Calculated properties

Q: What does r²SCAN+U give for the orthorhombic triuranium octoxide(100) surface [Cmmm] (on: cation)?
A: The cation-site CO adsorption energy is -0.39 eV, the cation-site H2O adsorption energy is -0.68 eV and the cation-site adsorption energy of CO relative to that of H2O is 0.30 eV.

Task: estimate the r²SCAN+U result for the rhombohedral SrBiFeTiO6(11-20) surface [R3].
Answer: cation-site CO adsorption energy -0.31 eV